r2SCAN gives CaCu2Au3 in P6/mmm a unit cell volume of 110.8 Å³ and a number of atoms in the cell of 6.

HSE06 gives As2AuCs5 in #166 a cell volume (hexagonal axes) of 981.9 Å³, a number of atoms in the cell of 24 and a volume per atom of 40.91 Å³.